Ga4SbAs3 in P-43m, neutral missing Sb atom, Sb-rich by r2SCAN+rVV10 → ΔEf 3.2 eV
IrRu3 in Pmm2 by DFT-r2SCAN → atomic volume 14 A^3/atom
AlHg2CuS4 in I-42m by DFT-HSE06 → calculated band gap Eg 1.5 eV
SnNiS in Pca21 by DFT-r2SCAN → principal EFG component Vzz at the S site 1.03 ×10²¹ V/m², quadrupole asymmetry parameter for sulfur 0.74, abs(CQ) for S 1.73 MHz, highest-frequency S NQR line 0.941 MHz